Computed values

Crystal; Symmetry; Theory; Unit cell volume [Å³]; Number of atoms in the cell; Volume per atom [Å³]
WO3; Pm-3m, no. 221; DFT-r2SCAN; 55.20; 4; 13.80